First-principles data

Sr3Ca5Mn5Ti3O24 (space group P1) by r²SCAN+U → avg. Bader vol. (Sr) 14.5 Å³, avg. Bader vol. (Ca) 11.2 Å³, avg. Bader vol. (Mn) 6.6 Å³, avg. Bader vol. (Ti) 6.6 Å³, avg. Bader vol. (O) 11.8 Å³
KCeF4 (space group Pnma) by r²SCAN+U → formation energy from the elements -4.0 eV atom⁻¹
melt-quenched amorphous B51H28N21 (2.017 g/cc) by r²SCAN+rVV10 (remark: a learned potential made the glass) → system pressure 4.9 GPa
a-Al2O3 covered by Au3Al by r²SCAN with HSE06 band edges (remark: a learned potential made the glass; doubtful) → p-type Schottky barrier height 4.02 eV
ordered GaP0.8Sb0.2 (space group Imm2) by GGA-PBEsol → lowest ω_opt(Γ) (< 0 if imaginary) 54.39 cm^-1
Ta2Pd3S8 (space group Pbam), 300 K by r²SCAN → median velocity of phonons carrying heat along the worst-conducting direction 1.3 km s⁻¹, median lifetime of the phonons responsible for heat conduction along the hardest heat-flow direction 83 ps
VCuCd2 (space group P4/mmm) by MACE-MPA-0 (machine-learned potential) → mean atomic volume 17 Å3/atom
Fe3B2 (space group P4/mbm) by a learned potential, Reuss's bound at 300 K, on a structure that the potential relaxed and DFT didn't → MLIP-predicted bulk modulus (Reuss average) at 300 K 224.4 GPa